{"compound": "Hf2TiN4 (hafnium titanium nitride)", "space_group": "Fd-3m, no. 227", "method": "r2SCAN", "M_tot per f.u. [μ_B]": 0.00}
{"compound": "rock-salt EuS", "space_group": "Fm-3m, no. 225", "method": "r2SCANh", "M_tot per f.u. [μ_B]": 7.0}
{"compound": "PdTeI", "space_group": "P42/mmc", "method": "r2SCAN+rVV10", "M_tot per f.u. [μ_B]": 0.00}
{"compound": "MgPdF6 (magnesium palladium fluoride)", "space_group": "P-31c, no. 163", "method": "r2SCAN", "M_tot per f.u. [μ_B]": 0.00}